DFT results

Crystal & Space group & Functional & Result \\
\hline
α-germanium monoselenide & - & r2SCAN+D4, averaged at 300 K & mean hole mass 1.01 mₑ \\
orthorhombic GaSi$_2$P & Pmm2 & r2SCAN, averaged at 300 K & mean hole mass 0.39 mₑ \\
rhombohedral Pb$_3$Se$_2$Br$_2$ & R-3m & r2SCAN, averaged at 300 K & mean hole mass 0.48 mₑ \\
tetragonal Ag$_3$In$_3$Te$_4$I$_4$ & P-4 & r2SCAN+rVV10, averaged at 300 K & mean hole mass 0.79 mₑ \\
SrCu2GeSe4 & Ama2 & a calculation of effective masses (r2SCAN on HSE06's structure, without spin-orbit coupling) & mean hole mass 1.08 mₑ; density-of-states mass of the electrons 0.98 mₑ; electron mass in the lightest direction 0.43 mₑ; electron mass in the heaviest direction 1.07 mₑ; electrons' distance to the next band at their edge 0.75 eV; density-of-states mass of the holes 1.84 mₑ \\
monoclinic GaSn$_2$TaO$_8$ & P2 & r2SCAN, averaged at 300 K & mean hole mass 5.10 mₑ \\
Sr5Sb2O2 & Pbam & r2SCAN+rVV10, averaged at 300 K & mean hole mass 0.35 mₑ \\
SbBr3 & P63 & r2SCAN+D3, averaged at 300 K & mean hole mass 3.676 mₑ \\